We ran SevenNet-l3i5 (machine-learned potential) on tetragonal ScPd2Si2 (I4/mmm) and found that its elastic stiffness constant C44 is 33.21 GPa, its Poisson's ratio νH in the Hill approximation is 0.402, its aggregate compressional wave velocity VP is 5.257 km s⁻¹, its transverse sound velocity vt of the polycrystalline aggregate is 2.133 km s⁻¹ and its Debye temperature ΘD from the average sound velocity is 282.9 K.

When C9H10ClNO3 (Cc) is calculated with r²SCAN+rVV10 shifted to the HSE06 gap, the direct absorption onset at α = 1 μm⁻¹ is 5.09 eV, the computed absorption onset relative to the band gap is 0.09 eV, the direct absorption onset at α = 10 μm⁻¹ is 5.14 eV, the α at 589 nm (direct transitions only) is 0.00 per μm and the photovoltaic efficiency limit of a 0.5 μm film from direct optical transitions is 0.0 %.